Formula  Space group  Functional  Remark  Result
YF<sub>3</sub> (yttrium fluoride)  Pm-3m  DFT-r2SCAN  -  unit cell volume 82.48 Å³; number of atoms in the cell 4
TiCuAl  Imma  DFT-r2SCAN  -  unit cell volume 173.6 Å³; number of atoms in the cell 12; volume per atom 14.47 Å³
rock-salt PbSe  Fm-3m  DFT-PBEsol  -  unit cell volume (8 atoms) 227.3 Å³
Mn<sub>3</sub>Ga  P6<sub>3</sub>/mmc  DFT-PBEsol  not the ground state  unit cell volume 90.81 Å³; number of formula units Z 2; volume per atom 11.35 Å³
In<sub>3</sub>P<sub>2</sub>As  Imm2  GFN1-xTB (tight binding)  -  unit cell volume (Z = 2) 324.1 Å³
NbTa<sub>4</sub>Mo  C2/m  MACE-MPA-0 (machine-learned potential)  -  unit cell volume (Z = 2) 212.4 Å³; volume per atom 17.70 Å³
moncheite (platinum ditelluride)  -  SCAN+rVV10  -  unit cell volume (3 atoms) 71.85 Å³
Ca<sub>4</sub>SbAsO  I4mm  r²SCAN+rVV10  -  unit cell volume (Z = 2) 336.1 Å³; volume per atom 24.01 Å³
BaSr2FeSn2O9  P-3m1  DFT-r2SCAN  -  unit cell volume (Z = 1) 194.6 Å³; volume per atom 12.97 Å³
LaY<sub>4</sub>Ga<sub>5</sub>  P4/mmm  DFT-r2SCAN  -  unit cell volume 234.3 Å³; number of atoms in the cell 10
AlBN<sub>2</sub>  Pm  r²SCAN+rVV10  -  unit cell volume 37.62 Å³; number of formula units Z 1
Ba<sub>2</sub>HgP<sub>2</sub>  Cmc2<sub>1</sub>  DFT-PBEsol  -  unit cell volume (Z = 4) 586.4 Å³
ordered Mg<sub>0.5</sub>Cd<sub>0.25</sub>Zn<sub>0.25</sub>O  Cm  DFT-PBE  -  unit cell volume (16 atoms) 213.0 Å³
Y<sub>2</sub>HfP<sub>3</sub>  C2/m  PET-OMat-S (machine-learned potential)  -  unit cell volume (Z = 2) 250.5 Å³; volume per atom 20.88 Å³
ordered Pt<sub>3</sub>In<sub>0.5</sub>Al<sub>0.5</sub>  P4/mmm  DFT-HSE06  -  unit cell volume (8 atoms) 122.7 Å³
soda niter (sodium nitrate)  -  PBE+D3(BJ)  -  unit cell volume (hexagonal axes) 375.3 Å³; number of formula units Z 6; volume per atom 12.51 Å³